r²SCAN+rVV10 predicts that a WTe2(001)/Bi2Se3(0001) stack has a shortest distance across of 3.68 Å and an interface dipole of -0.279 eV.
r²SCAN+rVV10 predicts that a Sc2C(0001)/NaHF2(11-20) stack has a shortest distance across of 2.16 Å and an interface dipole of 2.15 eV.
r²SCAN+rVV10 gives an AuZn(110)/LiI(100) stack a shortest distance across of 3.34 Å and an interface dipole of 0.589 eV.
r²SCAN+rVV10 gives a MnPt(001)/AlAs(100) stack a shortest distance across of 2.52 Å.
r²SCAN+rVV10 predicts that I41md NbP(101) on I-42d CuPN2(110) has a shortest distance across of 2.10 Å and an interface dipole of -0.64 eV.
r²SCAN+rVV10 predicts that P-62m TaN(10-11) on P2/c GdTaO4(001) has a shortest distance across of 1.94 Å and an interface dipole of 0.01 eV.
r²SCAN+rVV10 gives a PdGe(011)/K2MgH4(001) stack a shortest distance across of 1.62 Å and an interface dipole of 2.42 eV.
r²SCAN+rVV10 gives a ZrS(001)/SrO(100) stack, lattice match 2 a shortest distance across of 3.13 Å and an interface dipole of 0.569 eV.
r²SCAN+rVV10 gives a NiS(11-20)/HfW2(100) stack a shortest distance across of 2.35 Å and a contact potential of 1.87 eV.
r²SCAN+rVV10 predicts that a tetragonal BaTiO3(210)/SnS(100) stack has a shortest distance across of 2.15 Å.
r²SCAN+rVV10 predicts that a RuAl(110)/MoSe2(0001) stack has a shortest distance across of 2.42 Å and an interface dipole of 0.27 eV.
r²SCAN+rVV10 predicts that F-43m CdS(100) on P-4m2 InGaP2(001) [zincblende (100)], fit 4 has a shortest distance across of 2.49 Å.
r²SCAN+rVV10 predicts that a HoN(100)/Cu2ZnSnS4(001) stack has a shortest distance across of 1.97 Å.
r²SCAN+rVV10 gives a Zr2InN(0001)/rhombohedral Ga2O3(0001) stack a shortest distance across of 2.10 Å and an interface dipole of 0.69 eV.
r²SCAN+rVV10 predicts that a B6O(0001)/SiC2N4(111) stack has a shortest distance across of 1.45 Å.
r²SCAN+rVV10 gives a Ti2O(0001)/hexagonal CdSe(0001)A stack a shortest distance across of 2.51 Å and an interface dipole of 0.92 eV.
r²SCAN+rVV10 gives a HoMg(111)/SrZn2P2(0001) stack a shortest distance across of 2.60 Å and an interface dipole of -1.45 eV.
r²SCAN+rVV10 gives a CoB(001)/Ba5Nb4O15(0001) stack a shortest distance across of 2.02 Å and an interface dipole of 2.84 eV.
r²SCAN+rVV10 gives a Ta(110)/La2TiO5(001) stack, lattice match 2 a shortest distance across of 1.99 Å and an interface dipole of 2.79 eV.
r²SCAN+rVV10 predicts that a MgAl2O4(100)/Si(100) stack, lattice match 2 has a shortest distance across of 1.74 Å.
r²SCAN+rVV10 gives a Ta(110)/AlSb(100) stack, lattice match 2 a shortest distance across of 2.61 Å and an interface dipole of 0.589 eV.
r²SCAN+rVV10 predicts that Im-3m K(100) on Amm2 BaTiO3(100) has a shortest distance across of 2.62 Å and an interface dipole of -1.99 eV.
r²SCAN+rVV10 gives Pm-3m YPd3(100) on Pnnm InS(100) a shortest distance across of 2.39 Å and an interface dipole of -1.67 eV.
r²SCAN+rVV10 gives a HfN(100)/AlInN2(010) [wurtzite (10-10)] stack a shortest distance across of 2.08 Å and an interface dipole of -1.73 eV.
r²SCAN+rVV10 predicts that P63/mmc C(0001) on Cmc21 Si2N2O(010) has a shortest distance across of 3.06 Å and an interface dipole of -0.429 eV.
r²SCAN+rVV10 gives a Cd(0001)/Si(111) stack a shortest distance across of 2.63 Å.
r²SCAN+rVV10 predicts that a Ta2Ni(211)/SiC(110) (F-43m) stack has a shortest distance across of 1.98 Å and an interface dipole of -0.37 eV.
r²SCAN+rVV10 predicts that a W5Si3(100)/MnF2(100) stack has a shortest distance across of 2.02 Å and an interface dipole of -0.55 eV.
r²SCAN+rVV10 gives P3221 SiO2(10-10) on Fm-3m CaF2(110) a shortest distance across of 1.62 Å.
r²SCAN+rVV10 gives an AlAs(100)/CuBr(100) stack, lattice match 2 a shortest distance across of 2.28 Å.
r²SCAN+rVV10 predicts that a δ-NbN(100)/SrGeO3(10-1) stack has a shortest distance across of 1.88 Å and an interface dipole of -0.265 eV.
r²SCAN+rVV10 gives Cmcm YGe(010) on P63mc ZnS(10-10) [4H polytype] a shortest distance across of 2.63 Å and an interface dipole of -1.85 eV.